* ZnGa2SeSTe2 [P1]: GGA-PBEsol (remark: without LO-TO splitting) highest phonon wavenumber at q = 0 (without LO–TO splitting) 315 cm^-1
* tetragonal Ti$_{5}$Si$_{2}$Bi [I4/mcm, #140]: r²SCAN unscreened Drude plasma energy 2.39 eV, minimum unscreened plasma energy over polarizations 2.17 eV, position of the lowest plasmon resonance 18.11 eV, absorptance averaged over the solar spectrum in the opaque limit 48 %, visible light transmission (VLT) through a 10 nm film 28 %, hyperbolic spectral bandwidth Δ(ħω) 0.00 eV
* β′-NbRu(101)/cubic NbRuSb(110): r²SCAN+rVV10 minimum interfacial distance 2.65 Å, interface dipole potential 0.86 eV
* PtNiTe4 [C2/m]: SCAN+rVV10 mean density of states in a window of roughly ±0.2 eV centred on E$_{F}$ 0.482 states/eV per atom
* α-Sn [Fd$\bar{3}$m, #227], Nb as a dilute alloying solute: r²SCAN (remark: it replaces Sn) enthalpy of solution from the pure element 2.81 eV, ΔH$_{sol}$ at saturation 3.15 eV, volume change -2.8 Å³ per solute atom, impurity magnetic moment 1.3 μ_B
* rhombohedral nickel indium carbide Ni$_{3}$InC [R$\bar{3}$m, #166], point defect $\mathrm{Cl_{C}}$, 1 in 7: HSE (remark: doubtful: it includes the strain energy of another functional's geometry) substitution energy 0.74 eV
* anatase TiO$_{2}$, at 300 K: r²SCAN cutoff frequency for 50% of the phonon heat transport 100 cm^-1, cutoff frequency for 90% of the phonon heat transport 304 cm^-1
* ZnSnP2 [P-4m2]: r²SCAN single-crystal elastic constant C11 143 GPa, single-crystal elastic constant C12 27.0 GPa, single-crystal elastic constant C13 54.6 GPa, single-crystal elastic constant C33 112 GPa, single-crystal elastic constant C44 56.8 GPa, single-crystal elastic constant C66 29.7 GPa
* orthorhombic Bi$_{2}$GeO$_{5}$ [Cmc2$_{1}$, #36]: r²SCAN m*$_{DOS}$ (electrons) 0.62 m_e, effective density of states in the conduction band at room temperature 1.2e+19 per cm³, ΔE to next CB 1.10 eV, hole effective mass m$_{p}$* 2.0 m_e, hole DOS mass m$_{dh}$ 2.8 m_e, effective density of states in the valence band at room temperature 1.2e+20 per cm³
* monoclinic thallium magnesium chloride Tl$_{2}$Mg$_{3}$Cl$_{8}$ [C2/m, #12]: r²SCAN+rVV10 Tl-site V$_{zz}$ -9.75 ×10²¹ V/m², Tl quadrupolar asymmetry parameter η$_{Q}$ 0.13
* orthorhombic Na$_{3}$Yb$_{2}$(BO$_{3}$)$_{3}$ [Amm2, #38]: r²SCAN energy above the convex hull 15 meV atom⁻¹, cohesive energy of the solid 5.75 eV/atom, crystallographic density D$_{x}$ 5.36 g/cm^3, formation energy with SOC -2.742 eV/atom
* rhombohedral MgCN$_{2}$ [R$\bar{3}$m, #166], point defect $\mathrm{Ce_{Mg}}$, in the growth that favours it most: r²SCAN with HSE06 band edges E$_{form}$ (E$_{F}$ at midgap) 1.77 eV
* Ba2MgF6 [P-3m1]: r²SCAN one-dimensional r.m.s. amplitude of vibration of barium atoms at 0 K 0.037 Å, one-dimensional r.m.s. amplitude of vibration of magnesium atoms at 0 K 0.050 Å, one-dimensional r.m.s. amplitude of vibration of fluorine atoms at 0 K 0.066 Å
* orthorhombic Pr$_{4}$N$_{2}$Te$_{3}$(011) slab [Pnma, #62], Te termination above Pr, from the bulk band edges: r²SCAN+rVV10 (remark: 4f levels left out) surface EA 3.73 eV
* rhombohedral KRhSeS [R3m, #160]: r²SCAN K-site V$_{zz}$ -3.34 ×10²¹ V/m², K quadrupolar asymmetry parameter η$_{Q}$ 0.00, magnitude of the K quadrupole coupling constant 4.87 MHz, highest K NQR frequency 2.44 MHz, Rh-site V$_{zz}$ 2.22 ×10²¹ V/m², Rh quadrupolar asymmetry parameter η$_{Q}$ 0.00
* BeHgTe₂ [P4̄m2]: r²SCAN+rVV10 energy above the convex hull 52 meV atom⁻¹, cohesive energy of the solid 2.67 eV/atom, crystallographic density D$_{x}$ 6.88 g/cm^3, formation energy with SOC -0.264 eV/atom